First-principles data

formula & symmetry & functional & result \\
\hline
calcium chloride (CaCl$_{4}$) & P-1 & PET-MAD-S 1.6 (machine-learned potential) & unit cell volume (Z = 2) 264.0 Å³; volume per atom 26.40 Å³ \\
magnesium ruthenium hydride (Mg$_{2}$RuH$_{6}$) & Fm-3m & DFT-PBE & unit cell volume 292.7 Å³; number of formula units Z 4 \\
Ba-Pb compound BaPb$_{3}$ & R-3m & DFT-PBE & unit cell volume (hexagonal axes) 1254 Å³; number of formula units Z 9 \\
Mn-Pb compound Mn$_{3}$Pb & P4mm & hybrid DFT (HSE06) & unit cell volume (Z = 1) 78.63 Å³; volume per atom 19.66 Å³ \\
Au$_{2}$HgSiSTe$_{3}$ & Cm & SevenNet-0 (machine-learned potential) & unit cell volume 467.0 Å³; number of formula units Z 2 \\
wurtzite cadmium telluride & P6$_{3}$mc & WC & unit cell volume 135.6 Å³; number of formula units Z 2 \\
Ta-Ni-Be compound Ta$_{4}$NiBe & P4/mcc & DFT (r2SCAN) & unit cell volume 181.2 Å³; number of atoms in the cell 12; volume per atom 15.10 Å³ \\
CaLaZnIn & F-43m & MACE-MPA-0 (machine-learned potential) & unit cell volume (16 atoms) 444.1 Å³ \\